DFT results

AgAlTeSe (space group I212121), fluorine substituting for selenium (F_Se) / HSE / (+1/-1) transition level above the valence band 1.49 eV / (+1/-1) transition level below the conduction band 0.58 eV
iron(II) selenate (space group Cmcm) / r²SCAN+U / largest atomic magnetic moment 3.45 Bohr magnetons / magnetisation μ0M 0.00 T / E(lowest non-FM order) − E(FM) -11 meV per magnetic atom
arsenic pentasulfide (space group P21/c) / r²SCAN / total magnetic moment per atom 0.00 μ_B/atom
C13H7Cl3O2 (space group P-1) / r²SCAN+rVV10 / shear modulus 4.2 GPa / modulus of elasticity 11.0 GPa / Poisson's coefficient ν 0.32 / calculated density 1.66 g/cm3 / bulk modulus (K) 9.1 GPa / universal anisotropy index A^U 4.4
fluorite-type platinum dialuminide, -3.6% [001] uniaxial strain / DFT-LDA / softest optical mode frequency at q = 0 (negative if unstable) 244.7 cm^-1
Sn4Bi (space group P21/c) / r²SCAN+rVV10 / L* value 93 / a* (CIELAB colour) 1 / b* value 2 / C* 2
PbPaF6 (space group Fm-3m) / HSE / calculated Eg^dir 3.53 eV
ScGa3Al2N6 (space group P-4m2) / r²SCAN / lattice constant a 3.199 angstrom / lattice parameter c 13.56 angstrom / calculated density 4.692 g/cm3 / mean nearest-neighbour distance 1.940 angstrom